AuAlS2 (space group Pccm) was studied in optB88-vdW, where its unit cell volume (Z = 2) equals 182.3 Å³. Within DFT-r2SCAN, LiTlAlF6 (space group P-31c) is found to have a unit cell volume of 224.8 Å³ and a number of formula units Z of 2.